Computed values

PBEsol+DMFT run on Mo₃Rh (Pm-3n, #223) finished: linear specific heat coefficient γ = 15.056 mJ/(mol K²)